First-principles data

Compound & Space group & Method & Result \\
\hline
Ni7GaSb2As2 & I4/mmm & DFT-r2SCAN & ΔE$_{hull}$ 61 meV atom⁻¹; cohesion energy 4.09 eV per atom; total DOS at the Fermi energy 0.34 per eV per atom; Sommerfeld constant without mass enhancement 9.5 mJ/(mol K²); density 7.98 g/cc; DFT+SOC formation energy -0.235 eV per atom \\
La$_2$ScRh$_4$Si$_3$ & P-4m2 & DFT-r2SCAN & ΔE$_{hull}$ 17 meV atom⁻¹; cohesion energy 5.85 eV per atom; total DOS at the Fermi energy 0.52 per eV per atom; Sommerfeld constant without mass enhancement 12.2 mJ/(mol K²); density 7.42 g/cc \\
FeRh$_4$Ga$_5$ & P4/mmm & DFT-r2SCAN & ΔE$_{hull}$ 44 meV atom⁻¹; cohesion energy 4.64 eV per atom; total DOS at the Fermi energy 0.28 per eV per atom; Sommerfeld constant without mass enhancement 6.7 mJ/(mol K²); density 10.12 g/cc \\
NbAgIn$_2$ & P4/mmm & DFT-r2SCAN & ΔE$_{hull}$ 81 meV atom⁻¹; cohesion energy 3.55 eV per atom; total DOS at the Fermi energy 0.25 per eV per atom; Sommerfeld constant without mass enhancement 2.32 mJ/(mol K²); density 9.23 g/cc \\